First-principles data

[r²SCAN] Al3Pt in P2_1/m: plasma frequency ω_p = 5.30 eV, r.m.s. Fermi speed = 8.68 ×10⁵ m/s, ρλ = 16.0 ×10⁻¹⁶ Ω m², minimum plasma energy ħω_p = 4.53 eV, largest principal value of ω_p = 5.81 eV, figure of merit ρλ along the optimal transport axis = 13.3 ×10⁻¹⁶ Ω m²
[r²SCAN] AuNbTa2 in Cmmm: plasma frequency ω_p = 5.44 eV, r.m.s. Fermi speed = 5.36 ×10⁵ m/s, ρλ = 9.68 ×10⁻¹⁶ Ω m², minimum plasma energy ħω_p = 4.21 eV, largest principal value of ω_p = 6.30 eV, figure of merit ρλ along the optimal transport axis = 6.68 ×10⁻¹⁶ Ω m²
[r²SCAN] BP2V6 in P-62m: plasma frequency ω_p = 2.13 eV, r.m.s. Fermi speed = 1.90 ×10⁵ m/s, ρλ = 22.9 ×10⁻¹⁶ Ω m², minimum plasma energy ħω_p = 2.07 eV, largest principal value of ω_p = 2.23 eV, figure of merit ρλ along the optimal transport axis = 20.5 ×10⁻¹⁶ Ω m²
[r²SCAN] MgNb2Rh2 in P4/mbm: plasma frequency ω_p = 3.58 eV, r.m.s. Fermi speed = 3.55 ×10⁵ m/s, ρλ = 14.7 ×10⁻¹⁶ Ω m², minimum plasma energy ħω_p = 3.06 eV, largest principal value of ω_p = 4.44 eV, figure of merit ρλ along the optimal transport axis = 9.60 ×10⁻¹⁶ Ω m²